Computed values

| crystal | symmetry | system | theory | result |
|---|---|---|---|---|
| Co2FeSi | Fm-3m | - | r2SCAN | volume 11.0 Å³/atom |
| trigonal K3YNb2O8 | P-3m1 | - | r2SCAN+D3(BJ)-ATM | frequency of the lowest Γ-point optical mode (negative values denote imaginary frequencies) -30.85 cm^-1; one-third of the trace of the high-frequency dielectric tensor 3.083; mean long-wavelength refractive index 1.756; linear birefringence (e-ray index minus o-ray index) 0.038 |
| orthorhombic LaMg6Sn6 | Immm | - | r2SCAN | intraband plasma frequency 3.35 eV; Fermi velocity v_F (rms) 5.83 ×10⁵ m/s; product of electrical resistivity ρ and carrier mean free path λ 27.3 ×10⁻¹⁶ Ω m²; ω_p,min 2.79 eV; maximum plasma frequency 3.96 eV; figure of merit ρλ along the optimal transport axis 20.2 ×10⁻¹⁶ Ω m² |
| cubic BaSi2 | - | evaluated at temperature T = 300 K | r2SCAN | 100 × F_cubic/F_harmonic at classical thermal displacements 22; percentage contribution of four-phonon processes to the scattering of heat-carrying phonons 5; percentage contribution of tunneling to thermal conductivity 4 |